Computed values

| crystal | symmetry | theory | result |
|---|---|---|---|
| tetragonal Al9Ag4Sr | I4/mcm | r2SCAN | average QTAIM atomic volume of Sr 20.6 Å^3; average QTAIM atomic volume of Ag 25.6 Å^3; average QTAIM atomic volume of Al 15.1 Å^3 |
| monoclinic ZnNa6Si2 | C2/m | r2SCAN | average QTAIM atomic volume of Na 11.9 Å^3; average QTAIM atomic volume of Zn 32.2 Å^3; average QTAIM atomic volume of Si 57.7 Å^3 |
| tetragonal MnCu2Sb | P4/mmm | r2SCAN | average QTAIM atomic volume of Cu 13.5 Å^3; average QTAIM atomic volume of Mn 12.2 Å^3; average QTAIM atomic volume of Sb 21.5 Å^3 |
| Au5Zn2Ga2 | C2/m | r2SCAN | average QTAIM atomic volume of Au 21.7 Å^3; average QTAIM atomic volume of Zn 13.5 Å^3; average QTAIM atomic volume of Ga 13.7 Å^3 |